monoclinic CsRbSb₂Se₄ [#5] by r2SCAN+rVV10 => electric field gradient Vzz at Cs 7.22 ×10²¹ V/m², EFG asymmetry parameter η at the Cs site 0.05, abs(CQ) for Cs 0.599 MHz, highest NQR transition frequency for Cs 0.128 MHz, electric field gradient Vzz at Rb 3.14 ×10²¹ V/m², EFG asymmetry parameter η at the Rb site 0.05
tetragonal Ti₂FeCoPt₂Al₂ [#115] by r2SCAN => electric field gradient Vzz at Co 0.16 ×10²¹ V/m², EFG asymmetry parameter η at the Co site 0.00, abs(CQ) for Co 1.62 MHz, highest NQR transition frequency for Co 0.347 MHz, electric field gradient Vzz at Al -0.28 ×10²¹ V/m², EFG asymmetry parameter η at the Al site 0.73
tetragonal Pt₂AgIn [#123] by r2SCAN => electric field gradient Vzz at Ag -7.02 ×10²¹ V/m², EFG asymmetry parameter η at the Ag site 0.00, electric field gradient Vzz at In -3.87 ×10²¹ V/m², EFG asymmetry parameter η at the In site 0.00, abs(CQ) for In 72.3 MHz, highest NQR transition frequency for In 12.0 MHz
monoclinic Cu₃Al₂(SeO₃)₆ [#14] by r2SCAN+U => electric field gradient Vzz at Al 1.05 ×10²¹ V/m², EFG asymmetry parameter η at the Al site 0.09, abs(CQ) for Al 3.73 MHz, highest NQR transition frequency for Al 1.12 MHz
rhombohedral KFe₃(SeO₄)₂(OH)₆ [#166] by r2SCAN+U => electric field gradient Vzz at H 3.79 ×10²¹ V/m², EFG asymmetry parameter η at the H site 0.07, abs(CQ) for H 0.262 MHz, highest NQR transition frequency for H 0.201 MHz, electric field gradient Vzz at Se -3.54 ×10²¹ V/m², EFG asymmetry parameter η at the Se site 0.01
Tl2BeCl4 [P21/m] by r2SCAN+rVV10 => electric field gradient Vzz at Be 0.063 ×10²¹ V/m², EFG asymmetry parameter η at the Be site 0.06, abs(CQ) for Be 0.080 MHz, highest NQR transition frequency for Be 0.040 MHz
Bi2CuVO7 [P-1] by r2SCAN+U => electric field gradient Vzz at V -3.02 ×10²¹ V/m², EFG asymmetry parameter η at the V site 0.43, abs(CQ) for V 3.80 MHz, highest NQR transition frequency for V 0.798 MHz
trigonal TlInZrBr₆ [#163] by r2SCAN+rVV10 => electric field gradient Vzz at Tl 4.38 ×10²¹ V/m², EFG asymmetry parameter η at the Tl site 0.00, electric field gradient Vzz at In 2.20 ×10²¹ V/m², EFG asymmetry parameter η at the In site 0.00, abs(CQ) for In 41.0 MHz, highest NQR transition frequency for In 6.83 MHz
tetragonal TiCrMn₂ [#123] by r2SCAN => electric field gradient Vzz at Ti 1.51 ×10²¹ V/m², EFG asymmetry parameter η at the Ti site 0.00, abs(CQ) for Ti 9.00 MHz, highest NQR transition frequency for Ti 1.93 MHz, electric field gradient Vzz at Cr -1.65 ×10²¹ V/m², EFG asymmetry parameter η at the Cr site 0.00
monoclinic C₁₃H₁₅NO₃ [#9] by r2SCAN+rVV10 => electric field gradient Vzz at N -5.58 ×10²¹ V/m², EFG asymmetry parameter η at the N site 0.25, abs(CQ) for N 2.76 MHz, highest NQR transition frequency for N 2.24 MHz
monoclinic Y₆Au₂C [#14] by r2SCAN => electric field gradient Vzz at C 0.15 ×10²¹ V/m², EFG asymmetry parameter η at the C site 0.44
Sc11Zn4In9 [Cmmm] by r2SCAN => electric field gradient Vzz at Zn -0.93 ×10²¹ V/m², EFG asymmetry parameter η at the Zn site 0.70, abs(CQ) for Zn 2.76 MHz, highest NQR transition frequency for Zn 0.766 MHz
(C6H12N10)Cl2 [P-1] by r2SCAN+rVV10 => electric field gradient Vzz at Cl -2.19 ×10²¹ V/m², EFG asymmetry parameter η at the Cl site 0.90, abs(CQ) for Cl 4.32 MHz, highest NQR transition frequency for Cl 2.44 MHz
orthorhombic AlCrO₄ [#65] by r2SCAN+U => electric field gradient Vzz at Al -0.43 ×10²¹ V/m², EFG asymmetry parameter η at the Al site 0.06, abs(CQ) for Al 1.54 MHz, highest NQR transition frequency for Al 0.462 MHz, electric field gradient Vzz at Cr 3.26 ×10²¹ V/m², EFG asymmetry parameter η at the Cr site 0.49
cubic ordered Hg₀.₂₅Cd₀.₇₅S [#215] by r2SCAN+rVV10 => electric field gradient Vzz at Hg 0.00 ×10²¹ V/m², electric field gradient Vzz at Cd -0.43 ×10²¹ V/m², EFG asymmetry parameter η at the Cd site 0.00, electric field gradient Vzz at S 2.56 ×10²¹ V/m², EFG asymmetry parameter η at the S site 0.00, abs(CQ) for S 4.29 MHz
C15 ScAl2 [Fd-3m] by r2SCAN => electric field gradient Vzz at Sc 0.00 ×10²¹ V/m², electric field gradient Vzz at Al 0.55 ×10²¹ V/m², EFG asymmetry parameter η at the Al site 0.00, abs(CQ) for Al 1.96 MHz, highest NQR transition frequency for Al 0.588 MHz